DFT results

With r²SCAN+rVV10, we obtain for BiNi3N [#194] (remark: the magnetic order is undecided) a largest atomic moment of 0.31 μB, a magnetisation of 0.00 T, a size of the spin polarisation at Fermi level of 0.00 % and a lead of parallel spins over the best other order of -2 meV per magnetic atom. Calculations on BaV2O10P2 [#14] with r²SCAN+U yield a largest atomic moment of 0.72 μB, a magnetisation of 0.00 T and a lead of parallel spins over the best other order of -2 meV per magnetic atom. Calculations on Mn3MgLi2GeAs2 [#67] with r2SCAN yield a largest atomic moment of 3.79 μB, a magnetisation of 0.00 T and a lead of parallel spins over the best other order of -344 meV per magnetic atom. With r2SCAN, we obtain for CoMn3P4 [#6] a largest atomic moment of 2.36 μB, a magnetisation of 0.00 T, a size of the spin polarisation at Fermi level of 0.00 % and a lead of parallel spins over the best other order of -29 meV per magnetic atom. With r2SCAN, we obtain for GaSc3 [#194] a largest atomic moment of 0.44 μB, a magnetisation of 0.25 T, a size of the spin polarisation at Fermi level of 73 % and a lead of parallel spins over the best other order of 12 meV per magnetic atom. Calculations on MnSrF6 [#148] with r²SCAN+U (remark: the magnetic order is undecided) yield a largest atomic moment of 2.50 μB, a magnetisation of 0.30 T and a lead of parallel spins over the best other order of 0.0 meV per magnetic atom. With r2SCAN, we obtain for In2RhCo3Ti2 [#129] (remark: the magnetic order is undecided) a largest atomic moment of 1.41 μB, a magnetisation of 0.11 T, a size of the spin polarisation at Fermi level of 40 % and a lead of parallel spins over the best other order of -20 meV per magnetic atom. Calculations on Sn16MoCa47O16 [#139] with r2SCAN yield a largest atomic moment of 2.08 μB, a magnetisation of 0.00 T, a size of the spin polarisation at Fermi level of 0.00 % and a lead of parallel spins over the best other order of -4 meV per magnetic atom.